Calculated properties

When the (111) surface of Sr(NO$_{3}$)$_{2}$ (space group Pa$\bar{3}$, #205) (terminated by 3 O over 3 O and 3 N) is calculated with r2SCAN, the filled surface states above valence top is 0.85 eV and the tensile surface stress averaged over directions is 0.2 N/m.
When the (10$\bar{1}$0) surface of hexagonal InGaO$_{3}$ (space group P6$_{3}$/mmc, #194) (terminated by GaO$_{2}$ over In$_{2}$O$_{2}$) is calculated with r2SCAN, the filled surface states above valence top is 0.57 eV, the empty surface states below conduction bottom is 0.16 eV and the tensile surface stress averaged over directions is 1.5 N/m.
We ran r2SCAN on the (22$\bar{1}$) surface of beta-OsP$_{4}$ (space group P$\bar{1}$, #2) (terminated by 2 P over Os$_{3}$P$_{8}$) and found that its filled surface states above valence top is 0.22 eV, its empty surface states below conduction bottom is 0.90 eV and its tensile surface stress averaged over directions is 0.7 N/m.
When the (20$\bar{1}$) surface of Rb$_{2}$Mn$_{3}$O$_{4}$ (space group C2/c, #15) (terminated by O over MnO) is calculated with r2SCAN+U, the filled surface states above valence top is 0.14 eV, the empty surface states below conduction bottom is 0.24 eV and the tensile surface stress averaged over directions is 0.5 N/m.
We ran r2SCAN on the (100) surface of ZrGeO4 (space group I41/amd) (ending in O over ZrGeO2) and found that its filled surface states above valence top is 0.56 eV, its empty surface states below conduction bottom is 0.29 eV and its tensile surface stress averaged over directions is 2.9 N/m.
When the (010) surface of Ca2MgWO6 (space group P21/c) (ending in O over O) is calculated with r2SCAN, the filled surface states above valence top is 0.69 eV and the tensile surface stress averaged over directions is 0.1 N/m.
We ran r2SCAN+rVV10 on the (111) surface of spinel Tm$_{2}$MgSe$_{4}$ (terminated by a half layer of Tm over Mg) (remark: 4f levels left out) and found that its filled surface states above valence top is 0.44 eV and its tensile surface stress averaged over directions is 0.2 N/m.
When the (10-11) surface of RbCeTe2 (space group R-3m) (ending in half a plane of Rb over Te) is calculated with r2SCAN+rVV10, the filled surface states above valence top is 0.14 eV and the tensile surface stress averaged over directions is 0.3 N/m.
When the (101) surface of LaCuOS (space group P4/nmm) (ending in S over CuO) is calculated with r2SCAN, the filled surface states above valence top is 0.11 eV and the tensile surface stress averaged over directions is 0.9 N/m.
We ran r2SCAN on the (001) surface of SrYCuSe$_{2}$S (space group Cmcm, #63) (terminated by a half layer of SrCuS over Se) and found that its filled surface states above valence top is 0.28 eV and its tensile surface stress averaged over directions is 0.0 N/m.
We ran r2SCAN on the (10$\bar{1}$) surface of SrMgB$_{2}$O$_{5}$ (space group P2$_{1}$/c, #14) (terminated by a half layer of Sr over Mg, O, O, O, B$_{4}$O$_{4}$, O, O, O, Mg and 2 Sr) and found that its filled surface states above valence top is 0.67 eV, its empty surface states below conduction bottom is 1.40 eV and its tensile surface stress averaged over directions is -1.1 N/m.
We ran r2SCAN+rVV10 on the (101) surface of MgHgCd$_{2}$Se$_{4}$ (space group I$\bar{4}$2m, #121) (terminated by a half layer of Hg over Se) and found that its filled surface states above valence top is 0.76 eV and its tensile surface stress averaged over directions is 0.1 N/m.
We ran r2SCAN on the (20$\bar{1}$) surface of Ag$_{2}$PbO$_{2}$ (space group C2/c, #15) (terminated by a half layer of PbO$_{2}$ over 2 Ag, PbO$_{2}$ and 2 Ag) and found that its filled surface states above valence top is 0.31 eV and its tensile surface stress averaged over directions is 0.0 N/m.
We ran r2SCAN+rVV10 on the (20$\bar{1}$) surface of C$_{14}$H$_{10}$HgN$_{6}$S$_{2}$ (space group C2/c, #15) (terminated by CNS (out of CHNS) over H (out of CH$_{2}$), H (out of CH), a half layer of C, a half layer of C, Hg, HN, a half layer of C, a half layer of C, CHNS, C (out of CH), CH (out of CH$_{2}$) and 2 N and, on the other side, terminated by H (out of CH$_{2}$) over H (out of CH), a half layer of C, a half layer of C, HN, a half layer of C, a half layer of C, CHNS, C (out of CH), CH (out of CH$_{2}$), 2 N, CH$_{2}$, CH, H (out of CHNS) and 2 C) and found that its filled surface states above valence top is 0.21 eV, its empty surface states below conduction bottom is 0.21 eV and its mean tensile surface stress averaged over directions is 0.0 N/m.
When the (001) surface of Na$_{2}$TmWO$_{4}$(PO$_{4}$) (space group Ibca, #73) (terminated by 2 O over W) is calculated with r2SCAN (remark: 4f levels left out), the filled surface states above valence top is 0.14 eV and the tensile surface stress averaged over directions is 0.1 N/m.
We ran r2SCAN+rVV10 on the (11$\bar{2}$0) surface of γ-In$_{2}$Se$_{3}$ (terminated by Se over Se and In$_{6}$Se$_{6}$) and found that its filled surface states above valence top is 0.22 eV and its tensile surface stress averaged over directions is 0.2 N/m.